anti-CdCl2-type Cs2O (R-3m); r2SCAN meta-GGA; cell volume V (hexagonal axes): 309.3 Å³; number of formula units Z: 3; volume per atom: 34.37 Å³
AlB2-type CrB2; r2SCANh; cell volume V (3 atoms): 23.79 Å³
Ra2PrNbO6 (C2/m); r2SCAN meta-GGA; cell volume V (20 atoms): 332.4 Å³
VPd2Al (Fm-3m); r2SCAN meta-GGA (remark: not the ground state); cell volume V (Z = 4): 234.4 Å³
Cu3VS2Se2 (Cmm2); DFT (PBEsol); cell volume V (16 atoms): 317.9 Å³; volume per atom: 19.87 Å³
1T-VSe2; rVV10; cell volume V: 62.41 Å³; number of formula units Z: 1; volume per atom: 20.80 Å³
Nb4Ga2CN (P-3m1); r2SCAN meta-GGA; cell volume V: 113.0 Å³; number of formula units Z: 1
Cs2SI4 (I4/mmm); HSE06 hybrid DFT; cell volume V (14 atoms): 746.7 Å³; volume per atom: 53.34 Å³